Q: What does r2SCAN shifted to the HSE06 gap give for Ti3Pd4Sb4 (I-42m)?
A: The calculated onset energy in excess of the band gap E_g is 0.38 eV, the absorption threshold for vertical transitions at α = 10 μm⁻¹ is 1.56 eV, the 589 nm absorption coefficient due to k-conserving transitions is 60 per μm and the ideal solar cell efficiency for a 0.5 μm thick absorber with direct absorption only is 21.6 %.